Calculated properties

According to r²SCAN, orthorhombic CoW$_2$B$_2$ (Immm) has a permittivity at 633 nm (ε1) of 6.1 and a permittivity at 633 nm (ε2) of 25.
At the r²SCAN level, trigonal PdRh$_2$ (P$\bar{3}$m1) shows a permittivity at 633 nm (ε1) of -32 and a permittivity at 633 nm (ε2) of 27.
At the r²SCAN level, Hf2Co3Si4 (Cmce) shows a permittivity at 633 nm (ε1) of 2.6 and a permittivity at 633 nm (ε2) of 16.
At the r²SCAN+U level, Cu3MgCo4O12 (Im-3) shows a permittivity at 633 nm (ε1) of 12 and a permittivity at 633 nm (ε2) of 4.8.
At the r²SCAN level, orthorhombic Zn$_6$Cu$_5$ (Immm) shows a permittivity at 633 nm (ε1) of -18 and a permittivity at 633 nm (ε2) of 5.4.
According to r²SCAN, tetragonal AuCuYSi$_2$ (I$\bar{4}$m2) has a permittivity at 633 nm (ε1) of 0.68 and a permittivity at 633 nm (ε2) of 17.
According to r²SCAN, WPd12Al3 (P4/mmm) has a permittivity at 633 nm (ε1) of -6.8 and a permittivity at 633 nm (ε2) of 34.
At the r²SCAN level, Ta2Nb2Ru (I4/mmm) shows a permittivity at 633 nm (ε1) of -7.0 and a permittivity at 633 nm (ε2) of 30.
At the r²SCAN level, orthorhombic Rh$_2$Mg$_9$Y$_3$ (Immm) shows a permittivity at 633 nm (ε1) of -9.5 and a permittivity at 633 nm (ε2) of 14.
At the r²SCAN level, VRu2Rh8 (C2/m) shows a permittivity at 633 nm (ε1) of -33 and a permittivity at 633 nm (ε2) of 44.
According to r²SCAN+rVV10, Hf2Sb3Te (Cm) has a permittivity at 633 nm (ε1) of 15 and a permittivity at 633 nm (ε2) of 15.
According to r²SCAN, ZrVGe (P4/nmm) has a permittivity at 633 nm (ε1) of 3.1 and a permittivity at 633 nm (ε2) of 23.
At the r²SCAN level, orthorhombic Pt$_5$Mg (Cmmm) shows a permittivity at 633 nm (ε1) of -16 and a permittivity at 633 nm (ε2) of 29.
At the r²SCAN level, hexagonal ordered Zr$_{0.5}$Ti$_{0.5}$As$_{0.5}$P$_{0.5}$ (P6$_3$mc) shows a permittivity at 633 nm (ε1) of 1.9 and a permittivity at 633 nm (ε2) of 20.
At the r²SCAN level, hexagonal Zn$_7$Cu (P$\bar{6}$m2) shows a permittivity at 633 nm (ε1) of -4.9 and a permittivity at 633 nm (ε2) of 51.
At the r²SCAN level, orthorhombic Nb$_3$Ag$_2$AsS$_6$ (Amm2) shows a permittivity at 633 nm (ε1) of 16 and a permittivity at 633 nm (ε2) of 7.0.
According to r²SCAN, monoclinic Sn$_3$PtSc$_3$ (C2/m) has a permittivity at 633 nm (ε1) of 5.1 and a permittivity at 633 nm (ε2) of 17.
At the r²SCAN level, cubic AlMnCrTi (F$\bar{4}$3m) shows a permittivity at 633 nm (ε1) of 7.9 and a permittivity at 633 nm (ε2) of 26.
According to r²SCAN, orthorhombic Ga$_2$ZnPtCa (Imm2) has a permittivity at 633 nm (ε1) of -12 and a permittivity at 633 nm (ε2) of 21.
According to r²SCAN, cubic CoEuLaH$_6$ (F$\bar{4}$3m) has a permittivity at 633 nm (ε1) of 5.9 and a permittivity at 633 nm (ε2) of 5.8.
At the r²SCAN level, tetragonal CrHfGe (I4/mmm) shows a permittivity at 633 nm (ε1) of 1.2 and a permittivity at 633 nm (ε2) of 21.
According to r²SCAN, Y3Sc5S8 (R-3m) has a permittivity at 633 nm (ε1) of -6.3 and a permittivity at 633 nm (ε2) of 1.9.
According to r²SCAN, MoRh6Ir2 (C2/m) has a permittivity at 633 nm (ε1) of -28 and a permittivity at 633 nm (ε2) of 42.
According to r²SCAN, orthorhombic Zn$_2$Mg$_5$Ca (Immm) has a permittivity at 633 nm (ε1) of -19 and a permittivity at 633 nm (ε2) of 19.